When monoclinic Na2TaNbO6 (space group No. 6) is calculated with PBEsol, the cell volume is 122.7 Å³ and the number of formula units Z is 1.

When Cs2SeTe2 (space group Cmc21) is calculated with r2SCAN, the cell volume is 914.1 Å³ and the number of atoms in the cell is 20.

When monoclinic Rb3Pm2HoSe6 (space group No. 12) is calculated with r2SCAN+rVV10, the cell volume (24 atoms) is 745.2 Å³.

When tetragonal La4Pb2Bi (space group No. 122) is calculated with r2SCAN+rVV10, the cell volume is 957.3 Å³ and the number of formula units Z is 4.

When Ga4Al2SbAs5 (space group C2) is calculated with PBEsol, the cell volume is 457.0 Å³ and the number of atoms in the cell is 24.

We ran r2SCAN+rVV10 on triclinic Ag2AlTeSe4 (space group No. 1) and found that its cell volume is 205.4 Å³ and its number of formula units Z is 1.

When trigonal Al2CS (space group No. 156) is calculated with PBE, the cell volume is 63.18 Å³ and the number of atoms in the cell is 4.

We ran LDA on AgBrCl (space group P2/m) and found that its cell volume (Z = 2) is 138.7 Å³.